1. Pd5TiGe in P4/mmm, No. 123: DFT-r2SCAN phonon cutoff energy 34 meV
2. PbSi2 in P2/m, No. 10: HSEsol computed E_gap 0.0 eV
3. Zr(AsO4)F in C2/m: r2SCAN + SOC valence-band spin splitting 0.00 meV, valence-band spin-splitting strength αv 0.00 eV Å, conduction-band spin splitting Δc 0.00 meV, conduction-band spin-splitting coefficient α 0.00 eV Å
4. ZnRh3Nb2 in P4/mmm, No. 123: DFT-r2SCAN Drude plasma energy ħΩ_p 6.23 eV, r.m.s. Fermi speed 5.57 ×10⁵ m/s, bulk resistivity × electron mean free path 7.41 ×10⁻¹⁶ Ω m², min. plasma freq. 5.71 eV, ħω_p (max) 6.48 eV, resistivity–mean free path product along the best axis 6.64 ×10⁻¹⁶ Ω m²
5. CuPtNi2 in I4/mmm, No. 139: DFT-r2SCAN shear modulus 80.0 GPa, Young's modulus 213 GPa, transverse contraction ratio 0.33, density 12.9 g cm⁻³, bulk modulus 213 GPa, universal anisotropy factor AU 0.73
6. IrGeP in Pmn21, holes: r2SCAN + SOC (remark: The undoped crystal's own electrons and holes change the coefficient by 10 μV/K or more up to 10¹⁸ per cm³ at 300 K, up to 10¹⁹ at 600 K and up to 10²⁰ at 900 K, and the second set's often at heavier doping and lower temperature too. Those values hang on the gap, and on giving electrons and holes the same relaxation time. r2SCAN usually makes a gap too narrow. HSE06 gives these bands a gap of 0.45 eV) 900 K Seebeck coefficient when doped to 1e+18 carriers per cubic centimeter 96 μV/K, 900 K Seebeck coefficient when doped to 1e+19 carriers per cubic centimeter 121 μV/K, 900 K Seebeck coefficient when doped to 1e+20 carriers per cubic centimeter 242 μV/K, 900 K Seebeck coefficient when doped to 1e+21 carriers per cubic centimeter 170 μV/K
7. TlRuO4Cl in C2/m: r2SCAN+rVV10 hole effective mass at 22° from the c* axis 2.5 m_0, b-axis hole effective mass 2.7 m_0, hole mass 5° off [10−1] 3.9 m_0
8. NaPbInTe3 in P21/m: r2SCAN+rVV10 ΔHf -0.6 eV atom⁻¹
9. C18H32CdN6O8 in C2, No. 5: r2SCAN+rVV10 elastic stiffness C46 0.4 GPa
10. SrCl2, neutral Cl vacancy, fluorite-type, charge 0, unpaired electrons: 1: RPA+ on HSE06's orbitals (remark: this method missed its lab check) formation energy relative to ½ Cl2(g) 5.00 eV
11. Ga4V2O9 in P-3c1: r2SCAN+U high-frequency edge of the phonon DOS 707 cm⁻¹, ⟨ωph⟩ 376 cm⁻¹, ΘD from the first moment of the phonon DOS 721 K, largest phonon DOS gap 0 cm⁻¹, zero-point vibrational energy (ZPVE) 69.9 meV/atom, heat capacity per unit mass at constant volume and 298 K 0.536 kJ/(kg K)
12. Cu4NiMg5 in P4/mmm, No. 123: DFT-r2SCAN Drude plasma energy ħΩ_p 7.18 eV, r.m.s. Fermi speed 9.25 ×10⁵ m/s, bulk resistivity × electron mean free path 9.52 ×10⁻¹⁶ Ω m², min. plasma freq. 7.04 eV, ħω_p (max) 7.25 eV, resistivity–mean free path product along the best axis 9.23 ×10⁻¹⁶ Ω m²